BaRh2Zn intermetallic (#166) was studied in r2SCAN (remark: metallic, and in good metals electrons carry most of the heat), where its electronic thermal conductivity by Wiedemann Franz at 300 K equals 15 W/(m K), its bulk over shear modulus equals 2.71, its longitudinal sound speed equals 4.04 km/s, its transverse sound speed equals 2.01 km/s, its mean sound speed equals 2.26 km/s, its Debye temperature equals 234 K and its minimum lattice thermal conductivity equals 0.55 W/(m K).
Within r2SCAN, LiRhAl2 intermetallic (#225) (remark: metallic, and in good metals electrons carry most of the heat) is found to have an electronic thermal conductivity by Wiedemann Franz at 300 K of 84 W/(m K), a bulk over shear modulus of 1.98, a longitudinal sound speed of 6.57 km/s, a transverse sound speed of 3.60 km/s, a mean sound speed of 4.02 km/s, a Debye temperature of 503 K and a minimum lattice thermal conductivity of 1.4 W/(m K).
Y2In3Al3 (Pmmm) was studied in r2SCAN (remark: metallic, and in good metals electrons carry most of the heat), where its electronic thermal conductivity by Wiedemann Franz at 300 K equals 57 W/(m K), its bulk over shear modulus equals 1.54, its longitudinal sound speed equals 4.71 km/s, its transverse sound speed equals 2.78 km/s, its mean sound speed equals 3.08 km/s, its Debye temperature equals 328 K and its minimum lattice thermal conductivity equals 0.73 W/(m K).
Within r2SCAN, Ti5C4O (#166) (remark: metallic, and in good metals electrons carry most of the heat) is found to have an electronic thermal conductivity by Wiedemann Franz at 300 K of 9.9 W/(m K), a bulk over shear modulus of 1.45, a longitudinal sound speed of 9.76 km/s, a transverse sound speed of 5.85 km/s, a mean sound speed of 6.47 km/s, a Debye temperature of 891 K and a minimum lattice thermal conductivity of 2.6 W/(m K).
FeCu2Al7 intermetallic (#128) was studied in r2SCAN (remark: metallic, and in good metals electrons carry most of the heat), where its electronic thermal conductivity by Wiedemann Franz at 300 K (PBEsol) equals 21 W/(m K), its bulk over shear modulus equals 1.54, its longitudinal sound speed equals 7.30 km/s, its transverse sound speed equals 4.31 km/s, its mean sound speed equals 4.78 km/s, its Debye temperature equals 585 K and its minimum lattice thermal conductivity equals 1.5 W/(m K).
Mg2PdAg intermetallic (#225) was studied in r2SCAN (remark: metallic, and in good metals electrons carry most of the heat), where its electronic thermal conductivity by Wiedemann Franz at 300 K equals 180 W/(m K), its bulk over shear modulus equals 2.61, its longitudinal sound speed equals 4.49 km/s, its transverse sound speed equals 2.26 km/s, its mean sound speed equals 2.54 km/s, its Debye temperature equals 295 K and its minimum lattice thermal conductivity equals 0.76 W/(m K).